Simulation summary

crystal, space group, case, method, remark, result, observed
GeHfIr, P-62m, -, r2SCAN, -, unscreened intraband plasma energy 2.65 eV; minimum unscreened ħω_p over polarizations 2.07 eV; lowest plasmon energy 21.32 eV; solar-weighted absorptance of an optically thick sample 51 %; T_lum (film thickness 10 nm) 24 %; bandwidth of hyperbolic dispersion 0.00 eV, -
AlHfLiNi, F-43m, -, r2SCAN shifted to the HSE06 gap, -, long-wavelength index of refraction 4.45; optical dielectric constant 19.8; index of refraction at 589 nm 4.46; direct optical absorption onset E_onset at 1 μm⁻¹ 1.62 eV; calculated absorption onset relative to the band gap 0.58 eV; direct optical absorption onset E_onset at 10 μm⁻¹ 1.68 eV, -
amorphous Ge45Te55, -, -, r2SCAN+rVV10, a learned potential made the glass, ρ 5.544 g/cc; elastic modulus (E) 27.635 GPa; mean number of nearest neighbours 2.920; mean bond length 2.727 Å; ΔEf 0.061 eV/atom, -
F8Na2PuSr, I-4m2, -, r2SCAN, -, electron eff. mass (ab plane) 44 m_e, -
orthorhombic YGe3(001) deposited on InSe(0001) (P63/mmc), -, -, r2SCAN+rVV10, this method failed a lab check: work of separation, work of separation (WoS) 0.447 J m⁻², -
Al2Co3Zn, P4/mmm, -, r2SCAN, -, Co 3d orbital occupancy per atom 8.1; normalized first moment of the occupied Co 3d projected density of states about EF -1.69 eV; Zn 3d orbital occupancy per atom 9.9; normalized first moment of the occupied Zn 3d projected density of states about EF -7.17 eV; Al 3p orbital occupancy per atom 2.4; normalized first moment of the occupied Al 3p projected density of states about EF -4.21 eV, -
AlTm, Pbcm, -, r2SCAN, -, perceptual lightness L* 79; CIELAB a* 2; b* 3; C* value in CIELAB color space 4, -
K2NpPbS4, P2/m, -, r2SCAN+rVV10, -, average volume per atom 27.2 A^3/atom, -
BaSn2Zn2, I4/mmm, -, r2SCAN, -, avg. Bader charge (Ba) 1.24 e; avg. Bader charge (Zn) -0.20 e; avg. Bader charge (Sn) -0.42 e, -
O2Si, P21/c, "(100) surface, top layer O, then Si, from the bulk band edges", r2SCAN, -, conduction band minimum below the vacuum level 3.44 eV, O2Si (amorphous): surface electron affinity = 0.9 eV (298 K)
antifluorite Li2Te, Fm-3m, (331) surface, r2SCAN+rVV10, -, surface energy per unit area 0.43 J m⁻², -
Mn dissolved in Mo at 800 K, -, -, r2SCAN, -, Gibbs free energy of grain boundary segregation -0.360 eV; solute segregation energy at the strongest trapping site -0.628 eV; volume misfit of the solute atom -1.767 Å3, -
KV3O7, C2/m, -, r2SCAN+U, -, ΔHf -2.45 eV/atom, -
CrRu3Ta6, P21/m, -, r2SCAN, -, avg. Bader charge (Ta) 0.67 e; avg. Bader charge (Cr) -0.18 e; avg. Bader charge (Ru) -1.27 e, -
C3NV6, R3, -, PBEsol, -, bulk elastic modulus 285 GPa, -
MnS6Te2, C2/m, "(10-1) surface, top layer a half-occupied layer of S, then a half-occupied layer of Te, a half-occupied layer of S, a half-occupied layer of Mn, a half-occupied layer of S, a half-occupied layer of Te, a half-occupied layer of S and S, from the bulk band edges", HSE06, -, surface ionization energy 5.41 eV, -
Al4RuSc5, P4/mmm, "(110) surface, slab thickness = 9.3 Å", r2SCAN, -, surface energy per unit area 1.55 J m⁻², -
AlGaTe3, Cc, "gallium-site iron (Fe_Ga), in the growth limit that most favours this defect", r2SCAN+rVV10 with HSE06 band edges, -, defect formation energy E^f for a mid-gap Fermi level 0.39 eV, -
BCoO3, R-3c, boron vacancy defect (Vac_B), r2SCAN with HSE06 band edges, -, no. of unpaired e⁻ (charge 0) 3; no. of unpaired e⁻ (charge -1) 2; no. of unpaired e⁻ (charge -2) 1, -
C, R-3m, -, r2SCAN+rVV10, -, DOS at EF 0.011 per eV per atom, -
HfO6Ti2, P42/mnm, -, HSE06, -, net magnetic moment μ 0.00 μB per atom, -
GeLa4Se3, I4/mmm, -, PBEsol, -, mass density 6.44 g/cc; ΔE vs. competing phases -6 meV atom⁻¹; D(EF) 0.41 per eV per atom, -
Au6CaY5, Cmmm, -, r2SCAN, -, density of states at the Fermi level with spin-orbit coupling 0.52 per eV per atom, -
Ge3SiSn2, P1, "germanium-site antimony (Sb_Ge) (site 3 of 6), 1 in every 12 substituted", SevenNet-0 (machine-learned potential), -, energy of substitution 0.32 eV, -
zircon-type O4PYb, -, absolute temperature 600 K, r2SCAN, -, median mean free path Λ of thermal energy carriers 28 nm; median group velocity of heat-carrying phonons 3.3 km/s; median heat-carrier lifetime 8.3 ps, -
stetindite (CeO4Si), -, -, r2SCAN, -, average phonon frequency of the Ce atoms 163 cm^-1; average phonon frequency of the Si atoms 568 cm^-1; average phonon frequency of the O atoms 451 cm^-1, -
S2W, P-6m2, 4.5 GPa, HSE06+D3, -, unit-cell edge length a 3.107 Å; c lattice constant 6.422 Å; mass density 7.670 g/cc; mean nearest-neighbour distance 2.378 Å; shortest bond length from W to its first coordination sphere 2.378 Å; distance from tungsten to the furthest atom in its first coordination sphere 2.378 Å, "S2W (C7, P63/mmc) at ambient pressure: density = 7.5 g/cm³"
Ba4BiOP, I4mm, -, LAK, doubtful: it includes the strain energy of another functional's geometry, ΔHf -1.61 eV/atom, -
Ba2NNbO3, Cmcm, -, r2SCAN, -, average volume per atom 16.3 A^3/atom, -
La2Co3CuGe4, P-4m2, -, r2SCAN, -, shear modulus G 65 GPa; elastic modulus (E) 162 GPa, -
CrCu6O8, Pm-3, -, r2SCAN+U, -, calculated smallest direct gap 0.57 eV, -
Cd2Zn2SeS3, C2, -, r2SCAN, -, directional harmonic mean hole mass ⟨1/mh*⟩⁻¹ 0.378 m_e, -